Simulation summary

crystal, space group, functional, cell volume [Å³], number of formula units Z, volume per atom [Å³]
BiZr₃Te, P4/nmm, r2SCAN+rVV10, 255.3, 2, 25.53